Calculated properties

Compound  Symmetry  Theory  Unit cell volume (hexagonal axes, Z = 3) [Å³]  Volume per atom [Å³]
Sc4HgAs4S  No. 160  hybrid DFT (HSE06)  839.3  27.98